With r²SCAN, we obtain for Zn2Ge3O8 (P4332) an average QTAIM atomic volume of Zn of 10.5 Å^3, an average QTAIM atomic volume of Ge of 6.2 Å^3 and an average QTAIM atomic volume of O of 12.4 Å^3.

Calculations on Ca$_{2}$NiIr$_{3}$ (R$\bar{3}$m) with r²SCAN yield an average QTAIM atomic volume of Ca of 12.1 Å^3, an average QTAIM atomic volume of Ni of 13.9 Å^3 and an average QTAIM atomic volume of Ir of 21.4 Å^3.